* C<sub>11</sub>H<sub>19</sub>Cl<sub>2</sub>FeN<sub>2</sub>PS (P-1, No. 2): r²SCAN+rVV10 m(Fe) 3.27 μB, m(S) 0.03 μB